Simulation summary

Formula; Symmetry; Functional; Result
InGa2Al2B3P8; P2; GGA-PBEsol; volume of the unit cell (16 atoms) 274.9 Å³
trigonal Cs₂LiCrH₆; P3̄m1; MS2; "volume of the unit cell 169.2 Å³; number of atoms in the cell 10; volume per atom 16.92 Å³"
orthorhombic ZnGeAs₂; Pmm2; r²SCAN; "volume of the unit cell 90.15 Å³; number of formula units Z 1"
rhombohedral HYSe₂; R3m; r²SCAN; "volume of the unit cell (hexagonal axes, 12 atoms) 299.3 Å³; volume per atom 24.94 Å³"
monoclinic Y₂₃AgAl₈O₄₈; Pm; r²SCAN; "volume of the unit cell 1044 Å³; number of formula units Z 1; volume per atom 13.05 Å³"
tetragonal Au₄Al₃; I4/mmm; r²SCAN; "volume of the unit cell (Z = 2) 230.3 Å³; volume per atom 16.45 Å³"
orthorhombic TaNb₂SnH; Ama2; r²SCAN; volume of the unit cell (Z = 4) 307.6 Å³
rutile WO2; P42/mnm; WC; "volume of the unit cell 66.11 Å³; number of atoms in the cell 6; volume per atom 11.02 Å³"
Li2TaNbO6; R-3; MACE-MPA-0 (machine-learned potential); "volume of the unit cell (hexagonal axes) 330.7 Å³; number of atoms in the cell 30; volume per atom 11.02 Å³"
Os2Al2Si; I4/mmm; r²SCAN; "volume of the unit cell 132.6 Å³; number of atoms in the cell 10"
tetragonal BaGeP₂; I4̄2d; HSE06+D3; "volume of the unit cell 390.4 Å³; number of formula units Z 4"
post-perovskite MgGeO₃; -; r²SCAN; "volume of the unit cell (20 atoms) 181.8 Å³; volume per atom 9.090 Å³"
hexagonal AlCu; P6̄m2; PBEsol+D3(BJ)-ATM; "volume of the unit cell 25.57 Å³; number of formula units Z 1"
tetragonal Ba₃SrCl₄F₄; P4mm; r²SCAN; "volume of the unit cell 270.4 Å³; number of formula units Z 1; volume per atom 22.53 Å³"
orthorhombic HfSn₃O₈; Immm; PET-OMat-S (machine-learned potential); "volume of the unit cell 303.9 Å³; number of atoms in the cell 24"
tetragonal Pb₃SSe₂; I4/mmm; r²SCAN; "volume of the unit cell 342.7 Å³; number of atoms in the cell 12; volume per atom 28.56 Å³"
monoclinic Zr₂TaS₆; C2/m; r²SCAN+D3(BJ); "volume of the unit cell 386.2 Å³; number of atoms in the cell 18"
orthorhombic TaNbWSi₆; Fmm2; rSCAN; volume of the unit cell (36 atoms) 511.0 Å³
monoclinic Zn₄TeS₃; Pm; rVV10; "volume of the unit cell 185.0 Å³; number of formula units Z 1"
CrRuIr6; P4/mmm; r²SCAN; "volume of the unit cell 111.5 Å³; number of formula units Z 1"
Hf4Pd; I4/mmm; PET-OMat-S (machine-learned potential); "volume of the unit cell 207.1 Å³; number of formula units Z 2"
W; -; GFN1-xTB (tight binding); "volume of the unit cell 34.16 Å³; number of atoms in the cell 2"
Hf4MoPd; P4/mmm; MACE-MPA-0 (machine-learned potential); "volume of the unit cell 118.0 Å³; number of formula units Z 1"
cubic Au₂CuSn; Fm3̄m; LAK; "volume of the unit cell 306.1 Å³; number of formula units Z 4"